DFT-r2SCAN run on tantalum tungsten molybdenum silicide TaWMoSi6 (Fmm2) finished: unit cell volume (Z = 4) = 495.0 Å³